Computed values

compound; symmetry; case; theory; remark; result
As2BeMgP2Sn2; P1; +2% isotropic strain within the (001) plane; PET-OMat-S (machine-learned potential); -; "total energy per atom referenced to zero strain 5.097 meV atom⁻¹; mean in-plane normal stress in the tension-positive convention 1.637 GPa"
AgAuCs2Te2; P-6m2; uniaxial ε_[0001] = +1%, ε⊥ = 0; DFT (r2SCAN); -; "total energy per atom referenced to zero strain 0.386 meV atom⁻¹; uniaxial tensile stress (negative in compression) 0.330 GPa"
CsKBe2Br6; Cm; +0.75% biaxial strain in the (100) plane; PBEsol+D3(BJ); -; "total energy per atom referenced to zero strain 0.477 meV atom⁻¹; mean in-plane normal stress in the tension-positive convention 0.372 GPa"
B2CoFe; Amm2; +2% isotropic strain within the (100) plane; DFT (PBEsol); doubtful; total energy per atom referenced to zero strain 6.764 meV atom⁻¹
BIn2P3; I-4m2; -1.2% isotropic strain within the (001) plane; PET-OMAD-S (machine-learned potential); -; "total energy per atom referenced to zero strain 2.348 meV atom⁻¹; mean in-plane normal stress in the tension-positive convention -1.590 GPa"
AgBr6Fr2Lu; Fm-3m; uniaxial ε_[110] = +1.5%, ε⊥ = 0; r²SCAN+D3(BJ)-ATM; -; "total energy per atom referenced to zero strain 0.948 meV atom⁻¹; uniaxial tensile stress (negative in compression) 0.571 GPa"
CuI2Rb3; Immm; +1.5% isotropic strain within the (001) plane; DFT (PBEsol); -; "total energy per atom referenced to zero strain 1.020 meV atom⁻¹; mean in-plane normal stress in the tension-positive convention 0.243 GPa"
Hg3MgSeTe3; R3m; -1.6% isotropic strain within the (0001) plane; DFT (PBEsol); -; "total energy per atom referenced to zero strain 3.898 meV atom⁻¹; mean in-plane normal stress in the tension-positive convention -1.200 GPa"
CoNi3Pt2Si6; P4mm; -0.5% [110] uniaxial strain; MACE-MPA-0 (machine-learned potential); -; "total energy per atom referenced to zero strain 0.226 meV atom⁻¹; uniaxial tensile stress (negative in compression) -1.153 GPa"
BrCl2Cu2HgI; P1; -0.8% isotropic strain within the (001) plane; DFT (r2SCAN); -; "total energy per atom referenced to zero strain 0.232 meV atom⁻¹; mean in-plane normal stress in the tension-positive convention -0.170 GPa"
rhombohedral potassium niobium oxide; R3m; -0.75% [1-100] uniaxial strain; TM; -; "total energy per atom referenced to zero strain 0.570 meV atom⁻¹; uniaxial tensile stress (negative in compression) -0.741 GPa"
Al4Ir5Mo2Ru; I4/mmm; -1.6% [100] uniaxial strain; PET-MAD-S 1.6 (machine-learned potential); -; "total energy per atom referenced to zero strain 3.361 meV atom⁻¹; uniaxial tensile stress (negative in compression) -4.869 GPa"
hexagonal InGaO3; P63/mmc; +0.75% shear strain between [1-100] and [0001]; SevenNet-l3i5 (machine-learned potential); -; "total energy per atom referenced to zero strain 0.182 meV atom⁻¹; shear stress 0.651 GPa"
IrPtRhTi; Pmmm; +1.5% [100] uniaxial strain; PET-OMAD-S (machine-learned potential); -; "total energy per atom referenced to zero strain 3.064 meV atom⁻¹; uniaxial tensile stress (negative in compression) 4.609 GPa"
Li2O; Fm-3m; +3% uniaxial strain along [001]; r²SCAN+D4; -; "total energy per atom referenced to zero strain 4.723 meV atom⁻¹; uniaxial tensile stress (negative in compression) 6.345 GPa"
Ba2In2O5; Ima2; -1% biaxial strain in the (001) plane; DFT (r2SCAN); -; "total energy per atom referenced to zero strain 2.263 meV atom⁻¹; mean in-plane normal stress in the tension-positive convention -1.937 GPa"